1. ThTi2O6 in C2/m: derived from HSE06, and from the study of self-trapping (r2SCAN, with the carrier's self-interaction removed) calculated band gap minus the self-trapped hole level depth 2.89 eV